Calculated properties

orthorhombic Fe₃(PO₄)₂ [Pbca, No. 61] by r2SCAN+U => total magnetic moment 0.00 μB/formula unit
hexagonal CaB₂C₆ [P6/mmm, No. 191] by r²SCAN => magnetic moment 0.00 μB/formula unit
monoclinic Cs₄NaPu₃Br₁₂ [C2/m, No. 12] by r2SCAN+U => total spin moment per formula unit 17.0 μB
orthorhombic CoPt₂Ni [Pmmm, No. 47] by DFT-LDA => total magnetic moment 2.90 μB/formula unit
Rb2CrCl4 [Cmce] by r2SCAN+U+rVV10 (remark: the magnetic order is undecided) => magnetic moment per formula unit 4.00 μB
orthorhombic CoAu₂In [Pmmm, No. 47] by HSE03 => magnetic moment 0.00 μB per formula unit
rhombohedral CdBe₃S₄ [R3m, No. 160] by HSE => net magnetic moment 0.00 μB per formula unit
triclinic NiMn₂Cr₂O₈ [P1̄, No. 2] by r²SCAN (remark: the magnetic order is undecided) => total moment μ_tot 0.00 μB per formula unit
orthorhombic V₃CS [Cmcm, No. 63] by r²SCAN => total magnetic moment 0.00 μB/formula unit
triclinic Mg₃ZnBe₄Te₈ [P1, No. 1] by r2SCAN+rVV10 => net magnetic moment 0.00 μB/formula unit
Li4AlCrO6 [C2] by r2SCAN+U => magnetic moment per formula unit 1.00 μB
BaCoF5 [P212121] by r2SCAN+U => net magnetic moment 0.00 μB/formula unit